BaF₂(111)–Al₃Sc(111) interface by r2SCAN+rVV10 (remark: this method failed a lab check: a work of adhesion's change between two substrates) => work of separation 0.57 J/m², work of adhesion (at most twice the metal's surface energy) 0.57 J/m², contact angle 128 degrees
Im-3m Mo(100) on Ia-3 Lu2O3(100) by r2SCAN+rVV10 (remark: this method failed a lab check: work of separation) => work of separation 2.16 J/m²
Pm-3m YPd3(110) on Fm-3m Mg2Ge(110), fit 3 by r2SCAN+rVV10 (remark: this method failed a lab check: work of separation) => work of separation 2.84 J/m²
OsAl₂(001) [I4/mmm] on top of CuScO₂(10-10) [P6₃/mmc] by r2SCAN+rVV10 => work of separation 1.89 J/m², shortest distance across 1.79 Å, interface dipole -0.30 eV